DFT results

HfPdCuGa2 (I-4m2)
functional: r2SCAN
unit cell volume: 159.1 Å³
number of atoms in the cell: 10

Ba2CaRh (Immm)
functional: r²SCAN+rVV10
unit cell volume (8 atoms): 333.4 Å³
volume per atom: 41.67 Å³

Sr4Cu4AsPBi2 (P-6m2)
functional: PBEsol
unit cell volume (12 atoms): 288.5 Å³

Na2SrSnO4 (P-6m2)
functional: MACE-MPA-0 (machine-learned potential)
unit cell volume (8 atoms): 132.9 Å³